Simulation summary

Q: What does PBEsol give for Ga2AlInS6 [R3]?
A: The volume of the unit cell (hexagonal axes) is 559.7 Å³, the number of formula units Z is 3 and the volume per atom is 18.66 Å³.

Q: What does PET-OMat-S+D3(BJ) (machine-learned potential) give for ZrCl₄ [P2/c]?
A: The volume of the unit cell is 276.6 Å³, the number of formula units Z is 2 and the volume per atom is 27.66 Å³.

Task: estimate the PBE+U result for MnHg₂O₃ [Pmmn].
Answer: volume of the unit cell (12 atoms) 186.8 Å³ and volume per atom 15.57 Å³

Q: What does r2SCAN+rVV10 give for W₃Al₂ [P4/mbm]?
A: The volume of the unit cell (Z = 2) is 150.2 Å³.